DFT results

We ran r²SCAN with HSE06 band edges on Ni substituting for Hf in monoclinic HfO<sub>2</sub> and found that its no. of unpaired electrons for defect charge +2 is 0.00, its no. of unpaired electrons for defect charge 0 is 0.00, its no. of unpaired electrons for defect charge -1 is 1, its no. of unpaired electrons for defect charge -2 is 2 and its no. of unpaired electrons for defect charge -4 is 0.00.
When P substituting for Ge in zinc-blende Ge<sub>0.5</sub>Si<sub>0.5</sub> [F-43m, no. 216] is calculated with r²SCAN with HSE06 band edges (remark: further charges may be stable), the no. of unpaired electrons for defect charge +1 is 0.00 and the no. of unpaired electrons for defect charge 0 is 1.
We ran r²SCAN with HSE06 band edges on Ba vacancy in Ba4TiN4 [P-1] (site 2i at 0.25 0.73 0.46) and found that its no. of unpaired electrons for defect charge -2 is 0.00.
We ran r²SCAN with HSE06 band edges on antisite N on the Al sublattice in AlN [P4<sub>2</sub>/mnm, no. 136] and found that its no. of unpaired electrons for defect charge -4 is 0.00.
We ran r²SCAN with HSE06 band edges on N substituting for O in brannerite-type ZnV<sub>2</sub>O<sub>6</sub> (Wyck. 4i, x/a = 0.35, y/b = 0, z/c = 0.89) and found that its no. of unpaired electrons for defect charge +3 is 0.00, its no. of unpaired electrons for defect charge +2 is 1, its no. of unpaired electrons for defect charge +1 is 0.00 and its no. of unpaired electrons for defect charge -1 is 0.00.
We ran r²SCAN with HSE06 band edges on a Te vacancy defect in AgAsTeO<sub>6</sub> [P-31c, no. 163] and found that its no. of unpaired electrons for defect charge -3 is 1.
When Nb substituting for Hf in ordered Hf<sub>0.875</sub>Ti<sub>0.125</sub>O<sub>2</sub> [P1, no. 1] (site at 0.48 0.48 0.5, multiplicity 1, Wyckoff letter a) is calculated with r²SCAN with HSE06 band edges (remark: further charges may be stable), the no. of unpaired electrons for defect charge +1 is 0.00 and the no. of unpaired electrons for defect charge 0 is 1.
We ran r²SCAN+rVV10 with HSE06 band edges on a H interstitial in I-Cu<sub>2</sub>WS<sub>4</sub> [I-42m, no. 121] and found that its no. of unpaired electrons for defect charge +1 is 0.00, its no. of unpaired electrons for defect charge 0 is 1 and its no. of unpaired electrons for defect charge -1 is 0.00.
When Mn substituting for Zn in ZnBr<sub>2</sub> [I4<sub>1</sub>/acd, no. 142] is calculated with r²SCAN+rVV10 with HSE06 band edges (remark: further charges may be stable), the no. of unpaired electrons for defect charge +1 is 4, the no. of unpaired electrons for defect charge 0 is 5 and the no. of unpaired electrons for defect charge -2 is 5.
We ran r²SCAN with HSE06 band edges on an O vacancy defect in minrecordite (CaZn(CO<sub>3</sub>)<sub>2</sub>) and found that its no. of unpaired electrons for defect charge +2 is 0.00, its no. of unpaired electrons for defect charge +1 is 1, its no. of unpaired electrons for defect charge 0 is 0.00, its no. of unpaired electrons for defect charge -1 is 1 and its no. of unpaired electrons for defect charge -2 is 0.00.
When antisite Ge on the Ga sublattice in AgGaGeS<sub>4</sub> [I-4, no. 82] is calculated with r²SCAN with HSE06 band edges, the no. of unpaired electrons for defect charge +1 is 0.00, the no. of unpaired electrons for defect charge 0 is 1 and the no. of unpaired electrons for defect charge -1 is 0.00.
We ran r²SCAN with HSE06 band edges on Cl substituting for O in Au<sub>2</sub>O<sub>3</sub> [Fdd2, no. 43] (site at 0 0 0.06, multiplicity 8, Wyckoff letter a) and found that its no. of unpaired electrons for defect charge +1 is 0.00 and its no. of unpaired electrons for defect charge 0 is 1.
We ran r²SCAN with HSE06 band edges on Sr on Ta's site in Sr2TaN3 [C2/c] and found that its no. of unpaired electrons for defect charge +3 is 0.00, its no. of unpaired electrons for defect charge +1 is 0.00, its no. of unpaired electrons for defect charge 0 is 1 and its no. of unpaired electrons for defect charge -3 is 0.00.
When a native Al interstitial in AgAlO<sub>2</sub> [P6<sub>3</sub>/mmc, no. 194] is calculated with r²SCAN with HSE06 band edges (remark: further charges may be stable), the no. of unpaired electrons for defect charge +3 is 0.00, the no. of unpaired electrons for defect charge +2 is 1 and the no. of unpaired electrons for defect charge +1 is 0.00.
We ran r²SCAN with HSE06 band edges on a native O interstitial in Ba<sub>3</sub>Sn<sub>2</sub>O<sub>7</sub> [I4/mmm, no. 139] (remark: further charges may be stable) and found that its no. of unpaired electrons for defect charge +1 is 1, its no. of unpaired electrons for defect charge 0 is 0.00 and its no. of unpaired electrons for defect charge -2 is 0.00.
When Nb on Hf's site in Sr3CaHf4O12 [Pm] (site 2c at 0.49 0.25 0.97) is calculated with r²SCAN with HSE06 band edges (remark: further charges may be stable), the no. of unpaired electrons for defect charge +1 is 0.00, the no. of unpaired electrons for defect charge 0 is 1, the no. of unpaired electrons for defect charge -1 is 2 and the no. of unpaired electrons for defect charge -2 is 3.
We ran r²SCAN with HSE06 band edges on a Ca vacancy defect in Sr<sub>2</sub>CaO<sub>3</sub> [P-3m1, no. 164] and found that its no. of unpaired electrons for defect charge -1 is 1 and its no. of unpaired electrons for defect charge -2 is 0.00.
We ran r²SCAN+rVV10 with HSE06 band edges on a H vacancy defect in C<sub>28</sub>H<sub>16</sub>Cu<sub>2</sub>FeN<sub>12</sub> [P-1, no. 2] (Wyck. 2i, x/a = 0.17, y/b = 0.49, z/c = 0.91) and found that its no. of unpaired electrons for defect charge +1 is 0.00, its no. of unpaired electrons for defect charge 0 is 1 and its no. of unpaired electrons for defect charge -1 is 0.00.
When Re on Mo's site in WMoS4 [P-3m1] is calculated with r²SCAN+rVV10 with HSE06 band edges, the no. of unpaired electrons for defect charge +1 is 0.00, the no. of unpaired electrons for defect charge 0 is 1 and the no. of unpaired electrons for defect charge -1 is 0.00.
We ran r²SCAN with HSE06 band edges on Se on As's site in Cu6Zn3As4S12 [R3] (site 9b at 0.16 0.12 1.0) (remark: further charges may be stable) and found that its no. of unpaired electrons for defect charge +1 is 0.00, its no. of unpaired electrons for defect charge 0 is 1, its no. of unpaired electrons for defect charge -1 is 0.00 and its no. of unpaired electrons for defect charge -3 is 0.00.
We ran r²SCAN with HSE06 band edges on N substituting for O in BaTiO<sub>3</sub> [C222<sub>1</sub>, no. 20] (Wyckoff site 8c, atomic coordinates 0.25, 0.08, 0.08) (remark: further charges may be stable) and found that its no. of unpaired electrons for defect charge +3 is 2, its no. of unpaired electrons for defect charge +2 is 1 and its no. of unpaired electrons for defect charge -1 is 0.00.
We ran r²SCAN+rVV10 with HSE06 band edges on Cr substituting for Ca in Sr<sub>2</sub>CaP<sub>2</sub> [Ibam, no. 72] and found that its no. of unpaired electrons for defect charge +2 is 2, its no. of unpaired electrons for defect charge +1 is 3, its no. of unpaired electrons for defect charge 0 is 4 and its no. of unpaired electrons for defect charge -1 is 5.
We ran r²SCAN+rVV10 with HSE06 band edges on vanadium substituting for Sc in BiScTe<sub>3</sub> [R3m, no. 160] and found that its no. of unpaired electrons for defect charge 0 is 2 and its no. of unpaired electrons for defect charge -1 is 3.
When F substituting for O in YScO<sub>2</sub>(O<sub>2</sub>) [Cm, no. 8] (site at 0.59 0 0.76, multiplicity 2, Wyckoff letter a) is calculated with r²SCAN with HSE06 band edges, the no. of unpaired electrons for defect charge +1 is 0.00, the no. of unpaired electrons for defect charge 0 is 1 and the no. of unpaired electrons for defect charge -1 is 0.00.